## CuGe2MnY [#119], [110] axis strained uniaxially by -1.5%
hybrid DFT (HSE06) results
mean density of states in a window of roughly ±0.2 eV centred on EF: 0.305 states/eV per atom
spin polarization around the Fermi energy: -45.61 %
largest on-site spin moment: 4.064 μB
ΔE vs. the undeformed cell: 1.778 meV atom⁻¹
stress along the uniaxial loading direction (positive for tension): -2.089 GPa

## ordered K0.5Na0.5InSi [#99]
vdW-DF2 results
mean density of states in a window of roughly ±0.2 eV centred on EF: 0.281 states/eV per atom

## ordered ScAgCuIn0.5Ga0.5 [#115]
DFT (LDA) results
mean density of states in a window of roughly ±0.2 eV centred on EF: 0.361 states/eV per atom

## Co2Ta3W [#42]
LDA (VWN) results
mean density of states in a window of roughly ±0.2 eV centred on EF: 0.884 states/eV per atom